DFT results

1. TaWS4 in No. 38: r2SCAN+rVV10 daylight through a 10 nm film 65 %, width of hyperbolic range 0.39 eV, mean interband ε2 from 800 to 2500 nm 6.3
2. Ru2GaAl in P4/mmm: r²SCAN daylight through a 10 nm film 59 %, width of hyperbolic range 0.00 eV, mean interband ε2 from 800 to 2500 nm 9.9
3. AgSe in No. 15: r²SCAN daylight through a 10 nm film 45 %, width of hyperbolic range 0.50 eV, mean interband ε2 from 800 to 2500 nm 10
4. ThPtAs in P3m1: r²SCAN daylight through a 10 nm film 27 %, width of hyperbolic range 0.31 eV, mean interband ε2 from 800 to 2500 nm 6.6
5. Y4AsSe3 in No. 65: r²SCAN daylight through a 10 nm film 84 %, width of hyperbolic range 0.00 eV, mean interband ε2 from 800 to 2500 nm 13
6. C8H7Cl4N2O2 in No. 11: r2SCAN+rVV10 daylight through a 10 nm film 93 %, width of hyperbolic range 0.74 eV, mean interband ε2 from 800 to 2500 nm 0.00
7. Sc6PdPt5 in No. 65: r²SCAN daylight through a 10 nm film 55 %, width of hyperbolic range 0.00 eV, mean interband ε2 from 800 to 2500 nm 12
8. AuTa2S4 in No. 44: r²SCAN daylight through a 10 nm film 57 %, width of hyperbolic range 0.05 eV, mean interband ε2 from 800 to 2500 nm 0.15
9. CaP5 in No. 11: r²SCAN daylight through a 10 nm film 51 %, width of hyperbolic range 0.36 eV, mean interband ε2 from 800 to 2500 nm 3.8
10. YCuP in P-6m2: r²SCAN daylight through a 10 nm film 23 %, width of hyperbolic range 0.00 eV, mean interband ε2 from 800 to 2500 nm 0.84
11. Sr5Ag5Zn2 in No. 12: r²SCAN daylight through a 10 nm film 43 %, width of hyperbolic range 0.00 eV, mean interband ε2 from 800 to 2500 nm 36
12. Y6CO3N2 in No. 12: r²SCAN daylight through a 10 nm film 87 %, width of hyperbolic range 0.00 eV, mean interband ε2 from 800 to 2500 nm 0.44